Computed values

According to r2SCAN+U and HSE06, Al9CrO12(BO3)2 in P1 has a highest polar longitudinal frequency of 1433 cm-1.
According to r2SCAN+U and HSE06, Pb3Fe2F12 in P-1 has a highest polar longitudinal frequency of 594 cm-1.
According to r2SCAN and r2SCAN+rVV10, Ba5OS4 in I4 has a highest polar longitudinal frequency of 307 cm-1.
According to r2SCAN meta-GGA, K2Ag2GeS4 in Fddd has a highest polar longitudinal frequency of 386 cm-1.